First-principles data

When Na2Te in Fm-3m is calculated with r2SCAN+rVV10, the energy separation between the two highest valence bands is 0.00 eV.